At the r²SCAN shifted to the HSE06 gap level, Sn3Sr2O8 (C2/m, monoclinic) shows a refractive index at 589 nm (nearly perpendicular to the bc plane) of 1.82, a refractive index at 589 nm (at 9° from c) of 1.85 and a refractive index at 589 nm (along b) of 1.86. According to DFT-r2SCAN, IrZnBa2O6 (Fm-3m, cubic) (600 K) has a cubic forces at classical thermal displacements percent of harmonic of 26, a four phonon percent of heat carrying phonons scattering of 19 and a tunnelling percent of conductivity of 18.